DFT results

r2SCAN+rVV10 predicts that C24H26N4 (P-1, #2) has an energy above hull of 234 meV/atom, a cohesive energy of 4.86 eV/atom and a density of 1.27 g/cm³.